{"formula": "CaLa2Mg", "sg": "P4/mmm", "case": "on the lattice of CaLa2Zn", "xc": "PBEsol", "DOS near E_F (about ±0.2 eV) [states/eV per atom]": 0.995, "mean carrier speed at the Fermi energy [10⁵ m/s]": 2.748, "free-carrier plasma energy averaged over all directions [eV]": 2.861, "in-plane Drude plasma frequency [eV]": 2.964, "ħω_p,c [eV]": 2.643, "direction-averaged resistivity scaling figure of merit (ρ_0λ) [10⁻¹⁶ Ω m²]": 21.77}
{"formula": "monoclinic Y3CoTe", "sg": "No. 11", "case": "+3% [010]/[100] shear strain", "xc": "PBEsol+DMFT", "maximum dynamically screened moment of a d shell in the paramagnetic state [μB]": 0.150, "maximum equal-time d-shell moment [μB]": 1.452, "quasiparticle mass renormalisation": 1.105}